[r2SCAN] La7YO12 [Pm], at 12 GPa: median optical excitation energy = 9.188 eV
[r2SCAN] 2H delafossite YCuO2, biaxially strained by -4.5% in the (0001) plane: median optical excitation energy = 6.956 eV, strain energy Es = 42.40 meV/atom, mean in-plane normal stress in the tension-positive convention = -10.19 GPa
[PBEsol] orthorhombic CuHg2AlTe4 [Pmn2_1], -3% axial strain along [100] at fixed cross-section: median optical excitation energy = 3.286 eV, strain energy Es = 6.668 meV/atom, applied uniaxial stress (σ > 0 for tension) = -2.325 GPa
[PBEsol] trigonal NaLi2AcP2 [P-3m1], -1.6% axial strain in the [0001] direction: median optical excitation energy = 3.529 eV, strain energy Es = 1.490 meV/atom, applied uniaxial stress (σ > 0 for tension) = -1.460 GPa
[HSE06+BSE] CdHfF6 [Fm-3m]: median optical excitation energy = 10.14 eV
[r2SCAN] Ruddlesden-Popper Ba2SnO4 [I4/mmm], +1% uniaxial strain along [110]: median optical excitation energy = 8.960 eV, strain energy Es = 0.680 meV/atom, applied uniaxial stress (σ > 0 for tension) = 1.576 GPa
[GAM] Zn2Cd2S2SeTe [Aem2]: median optical excitation energy = 4.739 eV, total-energy difference E − E(ordered C2) = 7.553 meV/atom
[HSE06] β-SnS, +0.8% axial strain in the [010] direction: median optical excitation energy = 3.287 eV
[r2SCAN] chalcopyrite-type CuPN2, +2.4% equibiaxial strain in (001), other strain components zero: median optical excitation energy = 8.144 eV, strain energy Es = 14.14 meV/atom, mean in-plane normal stress in the tension-positive convention = 9.921 GPa
[HSE03] monoclinic Mg8Sn2Se5STe4 [Pm]: median optical excitation energy = 4.291 eV
[HSE06+BSE] cubic Kr [Fm-3m], P = 6 GPa: median optical excitation energy = 11.11 eV